DFT results

Formula  Theory  Remark  Result
P63/mmc Cd(10-10) on Pnma SrHfO3(010)  r2SCAN+rVV10 with HSE06 band edges  this method failed a lab check: a barrier's change between two metals on one substrate  n-type SBH 1.93 eV; p-type SBH 3.82 eV
orthorhombic Nb3B4(001)/cubic BP(110)  r2SCAN+rVV10 with HSE06 band edges  this method failed a lab check: a barrier's change between two metals on one substrate  n-type SBH 1.38 eV; p-type SBH 0.57 eV
the interface of NiSi0.5Ge0.5(10-1) on Si0.5Ge0.5(111)  HSE06  an idealized interface; the same calculation in r2SCAN failed its lab check  Φ_Bn 0.48 eV; p-type Schottky barrier height 0.44 eV
monolayer arsenene on Pb(100)  r2SCAN+rVV10 with HSE06 band edges  this method failed a lab check: a barrier's change between two contacts, against spectra  n-type SBH 0.613 eV; p-type SBH 1.49 eV
single-layer BiOBr supported on Ag(111)  r2SCAN+rVV10 with HSE06 band edges  this method failed a lab check: a barrier's change between two contacts, against spectra  n-type SBH -0.435 eV; p-type SBH 3.55 eV
Fm-3m Pt(110) on P-43m Cu3TaTe4(110)  r2SCAN+rVV10 with HSE06 band edges  this method failed a lab check: a barrier's change between two metals on one substrate  n-type SBH 0.71 eV; p-type SBH 0.92 eV
fluorite-type BaF2(111)–TiAl(101) interface  r2SCAN+rVV10 with HSE06 band edges  -  n-type SBH 2.50 eV
hexagonal PtSn(10-11)/rhombohedral TlErS2(0001)  r2SCAN+rVV10 with HSE06 band edges  this method failed a lab check: a barrier's change between two metals on one substrate; 4f levels left out  n-type SBH 1.65 eV; p-type SBH 0.159 eV
3C-Ag(100)/half-Heusler YNiSb(100)  r2SCAN+rVV10 with HSE06 band edges  this method failed a lab check: a barrier's change between two metals on one substrate  n-type SBH 0.237 eV; p-type SBH 0.164 eV
rhombohedral trifluoride-type AlF3(11−20)–TiAl(101) interface  r2SCAN+rVV10 with HSE06 band edges  -  n-type SBH 2.75 eV
tetragonal ZrSiS(001)/TiO2(112) (I41/amd)  r2SCAN+rVV10 with HSE06 band edges  this method failed a lab check: a barrier's change between two metals on one substrate  n-type SBH 0.32 eV; p-type SBH 3.27 eV
monolayer WSe2 on Mo(111)  r2SCAN+rVV10 with HSE06 band edges  this method failed a lab check: a barrier's change between two contacts, against spectra  n-type SBH 0.709 eV; p-type SBH 1.04 eV
hexagonal YGa2(10-11)/cubic CaSe(100)  r2SCAN+rVV10 with HSE06 band edges  this method failed a lab check: a barrier's change between two metals on one substrate  n-type SBH 0.79 eV; p-type SBH 2.06 eV
Cu(001) on Ca-ended CaZrO3(010) (orthorhombic perovskite structure)  r2SCAN+rVV10 with HSE06 band edges  -  n-type SBH 1.98 eV
Ca2In on AlN(000-1)  r2SCAN with HSE06 band edges  this method failed its lab check  n-type SBH 2.79 eV; p-type SBH 2.82 eV
cubic ScAl3(110)/rhombohedral SmSI(0001)  r2SCAN+rVV10 with HSE06 band edges  this method failed a lab check: a barrier's change between two metals on one substrate; 4f levels left out  n-type SBH 0.40 eV; p-type SBH 2.78 eV
YAu on AlGaAs2(001)  r2SCAN with HSE06 band edges  this method failed its lab check  n-type SBH 0.21 eV; p-type SBH 1.53 eV
monolayer PtTe2 on Ti3C2Cl2  r2SCAN+rVV10 with HSE06 band edges  this method failed a lab check: a barrier's change between two contacts, against spectra  n-type SBH 0.706 eV; p-type SBH -0.055 eV
Pt2Ge deposited on CdZnTe2(001)  r2SCAN with HSE06 band edges  this method failed a lab check: a barrier's change between two contacts on one III–V crystal; this method failed a lab check: a barrier's change between two nitrides or other such compounds on Si or Ge  n-type SBH 0.80 eV; p-type SBH 0.67 eV
monoclinic Pt6Si5(001)/orthorhombic Zn2SnO4(101) [spinel (111)]  r2SCAN+rVV10 with HSE06 band edges  this method failed a lab check: a barrier's change between two metals on one substrate  n-type SBH 0.32 eV; p-type SBH 2.50 eV
Zr0.6Al0.4O1.8/Ge heterojunction  r2SCAN with hybrid band edges  a learned potential made the glass; this method failed its lab check  conduction band offset (barrier for electrons) 2.466 eV; valence band offset (barrier for holes) 2.996 eV
single-layer PdSe2 supported on Pb(111)  r2SCAN+rVV10 with HSE06 band edges  this method failed a lab check: a barrier's change between two contacts, against spectra  n-type SBH 0.681 eV; p-type SBH 1.56 eV
Mo3Ga deposited on 3C-SiC(100)  r2SCAN with HSE06 band edges  this method failed its lab check  n-type SBH 0.56 eV; p-type SBH 1.66 eV
amorphous Al2Hf2O7 on InGaAs2  r2SCAN with hybrid band edges  a learned potential made the glass; this method failed its lab check  conduction band offset (barrier for electrons) 3.043 eV; valence band offset (barrier for holes) 3.079 eV
Hf2Ga3 deposited on Ge(111)  r2SCAN with HSE06 band edges  this method failed its lab check  n-type SBH 0.57 eV; p-type SBH 0.08 eV
hexagonal Ho(10-10)/orthorhombic antiperovskite Ba3GeO(010)  r2SCAN+rVV10 with HSE06 band edges  this method failed a lab check: a barrier's change between two metals on one substrate; 4f levels left out  n-type SBH 0.39 eV; p-type SBH 0.19 eV
amorphous P0.5Sc0.5O1.22N0.52 on 4H-SiC  r2SCAN with hybrid band edges  a learned potential made the glass; this method failed a lab check: barrier for electrons  conduction band offset (barrier for electrons) 1.817 eV
Zr2Si on Si(001), with segregated Mo  r2SCAN with HSE06 band edges  this method failed its lab check  n-type SBH 0.30 eV; p-type SBH 0.82 eV
LaPb3 deposited on Ge(110)  r2SCAN with HSE06 band edges  this method failed its lab check  n-type SBH 0.62 eV; p-type SBH 0.03 eV
hexagonal Ti(0001)/cubic Rb2O(111)  r2SCAN+rVV10 with HSE06 band edges  this method failed a lab check: a barrier's change between two metals on one substrate  n-type SBH 2.01 eV; p-type SBH 0.741 eV
monolayer MoS2 on PtTe2  r2SCAN+rVV10 with HSE06 band edges  this method failed a lab check: a barrier's change between two contacts, against spectra  n-type SBH 0.346 eV; p-type SBH 1.73 eV
tetragonal CuAl2(211)/rhombohedral RbNdO2(10-14)  r2SCAN+rVV10 with HSE06 band edges  this method failed a lab check: a barrier's change between two metals on one substrate; 4f levels left out  n-type SBH 1.66 eV; p-type SBH 3.13 eV